Calculated properties

| Crystal | Space group | Method | Optical birefringence | Refractive index |
|---|---|---|---|---|
| O4SeTi | No. 12 | r²SCAN, of the electrons alone, at long wavelengths | 0.166 | 2.189 |